YRh2Sb in P21/m, no. 11; r2SCAN; unit cell volume (8 atoms) 151.4 Å³
bismuth vanadate in Cmmm, no. 65; MACE-MPA-0 (machine-learned potential) (remark: doubtful: it relaxed to a cell whose proportions differ from the given one's by over 8%); unit cell volume (12 atoms) 154.9 Å³
BiPd2Te3 in P21, no. 4; r2SCAN; volume of the conventional unit cell 300.4 Å³; number of atoms in the cell 12
Sr2LaRu3O9 in P-3m1; PBEsol; volume of the unit cell 180.6 Å³; number of formula units Z 1
MnRuAs4 in P2/m, no. 10; PBEsol; cell volume V (Z = 1) 95.79 Å³
RuB in P-6m2; PBEsol; cell volume 19.84 Å³; number of atoms in the cell 2; volume per atom 9.920 Å³
TaNbS4 in I41md, no. 109; PBEsol; conventional cell volume (24 atoms) 473.5 Å³; volume per atom 19.73 Å³
PtSi2 in Pnnm, no. 58; HSE06; volume of the unit cell 94.49 Å³; number of formula units Z 2
LiFeMoO4Cl in P21/m, no. 11; HSE06; unit cell volume 247.0 Å³; number of formula units Z 2
NbPtSi in Pnma, no. 62; PET-OMat-S (machine-learned potential); volume of the unit cell (12 atoms) 184.8 Å³
MgCNi3 in Pm-3m; LDA; volume of the conventional unit cell (5 atoms) 52.26 Å³
SrMnSO6 in P312, no. 149; MACE-MPA-0+D3(BJ) (machine-learned potential); unit-cell volume 108.0 Å³; number of atoms in the cell 9; volume per atom 11.99 Å³
Sc3Al8Ge in C2/m, no. 12; r2SCAN; cell volume (Z = 2) 408.5 Å³; volume per atom 17.02 Å³
Ti2ZnIn in P4/mmm; HSEsol; cell volume 66.50 Å³; number of atoms in the cell 4; volume per atom 16.62 Å³
TaNbIrAl3 in P63mc, no. 186; PET-OMat-S (machine-learned potential); volume of the conventional unit cell 187.6 Å³; number of formula units Z 2
Cd4SeTe3 in R3m, no. 160; LDA; cell volume V (hexagonal axes) 768.1 Å³; number of formula units Z 3; volume per atom 32.00 Å³
CrNbCSi in R3m; PBEsol; volume of the conventional unit cell (hexagonal axes) 146.4 Å³; number of atoms in the cell 12
α-cesium lead iodide; r²SCAN+rVV10; unit-cell volume 246.4 Å³; number of formula units Z 1; volume per atom 49.27 Å³
K2AgVCl6 in C2/m, no. 12; r²SCAN+U+rVV10; volume of the unit cell (20 atoms) 510.0 Å³
In3AlAs2P2 in P3m1; PET-OMat-S (machine-learned potential); unit cell volume 211.6 Å³; number of atoms in the cell 8
W2Ru in P-3m1; HSE06; cell volume V (6 atoms) 90.65 Å³
CuSe in P42/mmc; AM05+U; unit cell volume (Z = 2) 82.76 Å³
Pb4Sb2O in I4mm, no. 107; PBEsol; cell volume 387.7 Å³; number of formula units Z 2
copper antimony disulfide in R3m, no. 160; r2SCAN; cell volume V (hexagonal axes, Z = 3) 262.7 Å³; volume per atom 21.89 Å³
ZnNi5 in R32; PBEsol; unit cell volume (hexagonal axes) 193.0 Å³; number of atoms in the cell 18
Tl2InTaS4 in I-42m, no. 121; r²SCAN+rVV10; cell volume V 441.6 Å³; number of atoms in the cell 16; volume per atom 27.60 Å³
NaBaYWO6 in F-43m, no. 216; vdW-DF2; conventional cell volume 609.0 Å³; number of formula units Z 4
Zn6Se5Te in P3m1; PBE; volume of the conventional unit cell (Z = 1) 294.5 Å³
Sc3InBi2O4 in Amm2; r2SCAN; unit cell volume (20 atoms) 356.4 Å³
RuCo2PtAl4 in R-3m, no. 166; PBEsol; unit cell volume (hexagonal axes) 299.9 Å³; number of atoms in the cell 24; volume per atom 12.50 Å³
CaAg4As2 in R-3m, no. 166; r2SCAN; volume of the conventional unit cell (hexagonal axes, 21 atoms) 417.5 Å³
BaAg in Cmcm, no. 63; PBE; volume of the unit cell (8 atoms) 296.4 Å³